Pb7O4(BO3)Br3 (C2/c) was studied in r2SCAN+rVV10, where its formation energy equals -1.48 eV/atom. I4NbZn (C2/m, monoclinic) was studied in r2SCAN+D3(BJ), where its formation energy equals -0.62 eV/atom. Within DFT-r2SCAN, O6PtSrTe (P312, trigonal) is found to have a formation energy of -1.57 eV/atom. MnO8RbW2 (C2/m, monoclinic) was studied in r2SCAN+U, where its formation energy equals -2.17 eV/atom.